Crystal, Space group, Functional, Net magnetic moment [μB per atom]
ordered Hf0.9Zr0.1, P-6m2, r²SCAN, 0.00
barium hydroxide (Ba(OH)2), Cm, r²SCAN+rVV10, 0.00